crystal; symmetry; functional; average volume per atom [Å^3/atom]
Zr₆Co₂Sn; Immm; r2SCAN; 20.4